Simulation summary

According to HSE06, Zn4Te3S (space group P-43m) has a calculated Eg of 2.06 eV. At the evGW0 level, Sc4In2O9 (space group P-3c1) shows a calculated Eg of 6.14 eV. According to HSEsol, CaSnSb2O8 (space group C2/m) has a calculated Eg of 2.37 eV. According to r2SCAN, YSc5Mg4 (space group P4/mmm) has a calculated Eg of 0.00 eV. At the HSE06 level, KH2Br (space group Pmmn) shows a calculated Eg of 6.13 eV. According to HSE06, CsLuTe2 (space group P6_3/mmc) has a calculated Eg of 1.98 eV. Experiment gives unstrained HgO (montroydite, Pnma) a band gap of 1.9 eV. According to BLYP+D3(BJ), HgO (space group P3_221) (under biaxial strain of +4.5% in the (11-20) plane) has a calculated Eg of 1.34 eV. According to WC, CuBeSe2 (space group I-42d) (+1% [110] uniaxial strain) has a calculated Eg of 0.00 eV. According to r2SCAN+U, LiPuF6 (space group R-3) has a calculated Eg of 2.31 eV. According to PBEsol, InAl2P3 (space group C2/m) has a calculated Eg of 0.46 eV. At the HSE06 level, RbYbHfF7 (space group Cmcm) shows a calculated Eg of 2.03 eV. According to HSE06, BaAl2ZrO6 (space group C2/c) has a calculated Eg of 6.38 eV.